{"compound": "Y3SbO7", "space_group": "Cmcm", "method": "r2SCAN", "unit cell volume (Z = 4) [Å³]": 581.2}
{"compound": "Co2LaBaO5", "space_group": "P4/mmm", "method": "PBEsol", "remark": "doubtful", "unit cell volume (9 atoms) [Å³]": 111.6, "volume per atom [Å³]": 12.40}